Simulation summary

Compound  Symmetry  Functional  Result
SnCd₂Ni₄Mg  P4/mmm  DFT-PBEsol  conventional cell volume 114.2 Å³; number of formula units Z 1
Pb₂BeMgAs₄  I-4  rSCAN  unit cell volume 419.0 Å³; number of formula units Z 2